Simulation summary

At the PBEsol+DMFT level, RuIr4Ni5 (P3m1) shows a Sommerfeld coefficient γ of 59.44 mJ/(mol K²).

At the PBEsol+DMFT level, Ti3Sn intermetallic (I4/mmm) shows a Sommerfeld coefficient γ of 12.664 mJ/(mol K²).

At the PBEsol+DMFT level, Ga4RhLaSiGe (P4mm) shows a Sommerfeld coefficient γ of 4.016 mJ/(mol K²).

At the PBEsol+DMFT level, Ni4Sn intermetallic (R-3m) shows a Sommerfeld coefficient γ of 80.50 mJ/(mol K²).

At the PBEsol+DMFT level, NiPt6In intermetallic (P4/mmm) shows a Sommerfeld coefficient γ of 19.424 mJ/(mol K²).

At the PBEsol+DMFT level, O3-MoLiO2 (10-10) (8.0 Å thick film) shows a Sommerfeld coefficient γ of 5.112 mJ/(mol K²).

At the PBEsol+DMFT level, LaPtPdIn intermetallic (P6_3mc) shows a Sommerfeld coefficient γ of 5.084 mJ/(mol K²).

According to PBEsol+DMFT, Pt3Ti3Si2Ge (P-6) has a Sommerfeld coefficient γ of 11.538 mJ/(mol K²).